compound; space group; theory; static refractive index n(0); clamped-ion dielectric permittivity ε(∞); real refractive index (589 nm); long-wavelength birefringence; birefringence at 589 nm; photon energy hν at the 1 per micron onset of direct absorption [eV]
Be1 Rb1 Rh1 Se3; Cmcm, orthorhombic; r2SCAN shifted to the HSE06 gap; 3.29; 10.9; 3.36; 1.495; 0.265; 1.02